Q: What does HSE06+SOC give for holes in SrCa(O2)2 [C2]?
A: The maximum power factor per unit relaxation time (PF/τ) for Seebeck magnitudes ≥ 100 μV/K at room temperature is 6.6 ×10¹⁰ W/(m K² s).

Task: estimate the r2SCAN+SOC result for mobile holes (h⁺) in Sr3WO6 [#14] (remark: The holes are so heavy that they may hop rather than move in bands, which the calculation assumes).
Answer: max. power factor/τ (T = 300 K) 15 ×10¹⁰ W/(m K² s), max. power factor/τ (T = 600 K) 16 ×10¹⁰ W/(m K² s) and max. power factor/τ (T = 900 K) 16 ×10¹⁰ W/(m K² s)

Q: What does HSE06+SOC give for electrons in Ba2HfZrS6 [Fm-3m]?
A: The max. power factor/τ (T = 300 K) is 14 ×10¹⁰ W/(m K² s), the max. power factor/τ (T = 600 K) is 44 ×10¹⁰ W/(m K² s) and the max. power factor/τ (T = 900 K) is 74 ×10¹⁰ W/(m K² s).

Q: What does HSE06+SOC give for mobile holes (h⁺) in HgTiO3 [#167]?
A: The max. power factor/τ (T = 300 K) is 10 ×10¹⁰ W/(m K² s), the max. power factor/τ (T = 600 K) is 29 ×10¹⁰ W/(m K² s) and the max. power factor/τ (T = 900 K) is 43 ×10¹⁰ W/(m K² s).

Task: estimate the r2SCAN+SOC result for electrons in the conduction band of Cu2SnSe2S [#36] (remark: The undoped crystal's own electrons and holes change the coefficient by 10 μV/K or more up to 10¹⁸ per cm³ at 300 K, up to 10¹⁹ at 600 K and up to 10²⁰ at 900 K, and the second set's often at heavier doping and lower temperature too. Those values hang on the gap, and on giving electrons and holes the same relaxation time. r2SCAN usually makes a gap too narrow. HSE06 gives these bands a gap of 0.43 eV).
Answer: max. power factor/τ (T = 300 K) 9.3 ×10¹⁰ W/(m K² s), max. power factor/τ (T = 600 K) 22 ×10¹⁰ W/(m K² s) and max. power factor/τ (T = 900 K) 28 ×10¹⁰ W/(m K² s)

Q: What does HSE06+SOC give for mobile holes (h⁺) in ordered GeTe0.25Se0.75 [#31]?
A: The maximum power factor per unit relaxation time (PF/τ) for Seebeck magnitudes ≥ 100 μV/K at room temperature is 21 ×10¹⁰ W/(m K² s).

Q: What does HSE06+SOC give for electrons in the conduction band of ordered Sr0.5Ca0.5Te [#166]?
A: The max. power factor/τ (T = 300 K) is 10 ×10¹⁰ W/(m K² s), the max. power factor/τ (T = 600 K) is 28 ×10¹⁰ W/(m K² s) and the max. power factor/τ (T = 900 K) is 50 ×10¹⁰ W/(m K² s).

Task: estimate the HSE06+SOC result for electrons in the conduction band of LaAl3(BO3)4 [#155].
Answer: max. power factor/τ (T = 300 K) 11 ×10¹⁰ W/(m K² s), max. power factor/τ (T = 600 K) 23 ×10¹⁰ W/(m K² s) and max. power factor/τ (T = 900 K) 27 ×10¹⁰ W/(m K² s)

Task: estimate the r2SCAN+SOC result for electrons in the conduction band of HfTi2Pd4As4 [#6] (remark: The undoped crystal's own electrons and holes change the coefficient by 10 μV/K or more up to 10²¹ per cm³ at 300 K, up to 10²¹ at 600 K and up to 10²¹ at 900 K, and the second set's often at heavier doping and lower temperature too. Those values, of which some even have their sign reversed, hang on the overlap, and on giving electrons and holes the same relaxation time. r2SCAN can close a real gap. HSE06 gives these bands no gap).
Answer: max. power factor/τ (T = 300 K) 3.0 ×10¹⁰ W/(m K² s), max. power factor/τ (T = 600 K) 2.7 ×10¹⁰ W/(m K² s) and max. power factor/τ (T = 900 K) 0.36 ×10¹⁰ W/(m K² s)

Q: What does HSE06+SOC give for mobile holes (h⁺) in PbC12N4H10Cl2 [#2]?
A: The max. power factor/τ (T = 300 K) is 9.1 ×10¹⁰ W/(m K² s) and the max. power factor/τ (T = 600 K) is 9.7 ×10¹⁰ W/(m K² s).

Q: What does HSE06+SOC give for mobile holes (h⁺) in Sc2TeS2 [#71]?
A: The max. power factor/τ (T = 300 K) is 5.8 ×10¹⁰ W/(m K² s), the max. power factor/τ (T = 600 K) is 18 ×10¹⁰ W/(m K² s) and the max. power factor/τ (T = 900 K) is 33 ×10¹⁰ W/(m K² s).

Task: estimate the r2SCAN+SOC result for electrons in the conduction band of BaTeO3 [#11].
Answer: max. power factor/τ (T = 300 K) 11 ×10¹⁰ W/(m K² s), max. power factor/τ (T = 600 K) 20 ×10¹⁰ W/(m K² s) and max. power factor/τ (T = 900 K) 29 ×10¹⁰ W/(m K² s)

Task: estimate the r2SCAN+SOC result for mobile holes (h⁺) in Sn2TeS6 [#162] (remark: The undoped crystal's own electrons and holes change the coefficient by 10 μV/K or more up to 10¹⁸ per cm³ at 900 K, and the second set's often at heavier doping and lower temperature too. Those values hang on the gap, and on giving electrons and holes the same relaxation time. r2SCAN usually makes a gap too narrow. HSE06 gives these bands a gap of 1.36 eV).
Answer: max. power factor/τ (T = 300 K) 6.3 ×10¹⁰ W/(m K² s), max. power factor/τ (T = 600 K) 19 ×10¹⁰ W/(m K² s) and max. power factor/τ (T = 900 K) 33 ×10¹⁰ W/(m K² s)

Q: What does HSE06+SOC give for holes in MgZn2O3 [Immm]?
A: The max. power factor/τ (T = 300 K) is 37 ×10¹⁰ W/(m K² s), the max. power factor/τ (T = 600 K) is 92 ×10¹⁰ W/(m K² s) and the max. power factor/τ (T = 900 K) is 130 ×10¹⁰ W/(m K² s).

Q: What does HSE06+SOC give for holes in thortveitite-type In2Ge2O7 [C2/m]?
A: The max. power factor/τ (T = 300 K) is 19 ×10¹⁰ W/(m K² s), the max. power factor/τ (T = 600 K) is 31 ×10¹⁰ W/(m K² s) and the max. power factor/τ (T = 900 K) is 34 ×10¹⁰ W/(m K² s).

Task: estimate the HSE06+SOC result for holes in AgGaTe2 [I-42d].
Answer: max. power factor/τ (T = 300 K) 4.9 ×10¹⁰ W/(m K² s), max. power factor/τ (T = 600 K) 16 ×10¹⁰ W/(m K² s) and max. power factor/τ (T = 900 K) 29 ×10¹⁰ W/(m K² s)